At the LAK level, austenitic Ni2MnGa shows a unit-cell volume of 205.0 Å³ and a number of formula units Z of 4.
According to BEEF-vdW, hcp Mn in P63/mmc has a unit-cell volume of 21.51 Å³ and a number of atoms in the cell of 2.